crystal	space group	functional	result
La4Te3SO4	Cm	MACE-MPA-0 (machine-learned potential)	unit cell volume 540.3 Å³; number of formula units Z 2
BrF3PdTl2	Amm2, no. 38	r²SCAN	unit cell volume 309.0 Å³; number of atoms in the cell 14
Ca3BeV12O32	Cm	HSE	unit cell volume 1300 Å³; number of atoms in the cell 96
rock-salt thallium iodide	-	r2SCAN+rVV10	unit cell volume (8 atoms) 336.2 Å³